Simulation summary

formula & symmetry & functional & result \\
\hline
GeMoO4 & I41/a & r2SCAN & density-of-states mass of the electrons 4.81 mₑ; electron mass in the lightest direction 0.65 mₑ; electron mass in the heaviest direction 15.9 mₑ; electrons' distance to the next band at their edge 0.70 eV; density-of-states mass of the holes 3.71 mₑ; hole mass in the lightest direction 0.88 mₑ \\
Li2HgZnSb2 & P-4m2 & HSE06 & formation energy -0.40 eV per atom \\
Li2CaZrS4 & C2 & r2SCAN & magnetic moment 0.00 μB per atom \\
RbBe$_{4}$Sb$_{3}$ & R$\bar{3}$m & r2SCAN & formation energy 0.04 eV per atom \\